First-principles data

Ti4TaCN4 [No. 156] by r²SCAN → unit-cell volume (Z = 1) 101.8 Å³, volume per atom 10.18 Å³
Pt2Sr3Si2 [No. 71] by r²SCAN → unit-cell volume 361.3 Å³, number of atoms in the cell 14, volume per atom 25.81 Å³
TiTa2HfN2 [No. 6] by SevenNet-l3i5 (machine-learned potential) → unit-cell volume (6 atoms) 81.82 Å³
TlCsO2 [No. 12] by SevenNet-0 (machine-learned potential) → unit-cell volume 153.1 Å³, number of formula units Z 2, volume per atom 19.14 Å³
IrPt [No. 59] by PET-OMAD-S (machine-learned potential) → unit-cell volume (Z = 2) 58.08 Å³
La2AsTe [P4/mmm] by GGA-PBEsol → unit-cell volume 122.3 Å³, number of formula units Z 1
Cu2RhSc3 [No. 164] by r²SCAN → unit-cell volume 202.0 Å³, number of atoms in the cell 12
Al4NiYSi2 [No. 166] by r2SCAN+rVV10 → unit-cell volume (hexagonal axes) 431.8 Å³, number of atoms in the cell 24
SnAl2BaO6 [No. 123] by r²SCAN → unit-cell volume (Z = 1) 106.6 Å³
Al2NiRh3 [No. 123] by SevenNet-0 (machine-learned potential) → unit-cell volume 80.37 Å³, number of atoms in the cell 6
OsTl2O5 [No. 176] by r²SCAN → unit-cell volume (Z = 6) 819.8 Å³
Nb2AlW12 [I4/m] by HSE06 → unit-cell volume 478.6 Å³, number of formula units Z 2, volume per atom 15.95 Å³
ZnSc2GeO6 [P21/c] by r2SCAN+U → unit-cell volume 438.8 Å³, number of formula units Z 4
Zn4Hg2TeSSe4 [No. 5] by HISS → unit-cell volume (Z = 2) 598.6 Å³, volume per atom 24.94 Å³
Sn2Pb2Se2STe [No. 25] by r²SCAN → unit-cell volume 233.1 Å³, number of atoms in the cell 8
Ti2PbBaO6 [No. 99] by HSE06 → unit-cell volume (Z = 1) 129.0 Å³, volume per atom 12.90 Å³
W2MoSe9 [Cmmm] by WC → unit-cell volume 771.1 Å³, number of formula units Z 2, volume per atom 32.13 Å³
VHf2S4Te2 [No. 12] by r2SCAN+D3(BJ) → unit-cell volume 448.2 Å³, number of atoms in the cell 18
Zr4GeC2Bi [No. 187] by r²SCAN → unit-cell volume 141.4 Å³, number of formula units Z 1
MoAgCl6 [No. 2] by r2SCAN+U+rVV10 → unit-cell volume 388.8 Å³, number of formula units Z 2
RhSrAs2 [No. 63] by r²SCAN → unit-cell volume (Z = 4) 341.1 Å³
AlInPAs [No. 25] by r²SCAN → unit-cell volume 96.74 Å³, number of atoms in the cell 4
Cd2YBiO6 [R3] by vdW-DF-cx → unit-cell volume (hexagonal axes) 423.9 Å³, number of atoms in the cell 30
Ca4TiN4 [P-1] by GGA-PBE → unit-cell volume (18 atoms) 286.4 Å³
CuK3O4 [No. 71] by r²SCAN → unit-cell volume (Z = 2) 274.4 Å³
Sr7Sc2Ti4V2Sb2O17 [I4/mmm] by r²SCAN → unit-cell volume 974.4 Å³, number of formula units Z 2
ZrTi2Rh [Cmcm] by GGA-PBEsol → unit-cell volume (16 atoms) 277.6 Å³
DyAs [Fm-3m] by GGA-PBE → unit-cell volume 196.8 Å³, number of atoms in the cell 8
Ca2Y2Fe3O9 [P1] by r²SCAN → unit-cell volume 193.1 Å³, number of atoms in the cell 16
o-Ni4B3 by r²SCAN → unit-cell volume 229.9 Å³, number of formula units Z 4, volume per atom 8.210 Å³
Be2MgCl6 [No. 15] by r2SCAN+rVV10 → unit-cell volume (Z = 4) 729.7 Å³
AgMnInS3 [P1] by PET-OMat-S (machine-learned potential) → unit-cell volume 143.9 Å³, number of atoms in the cell 6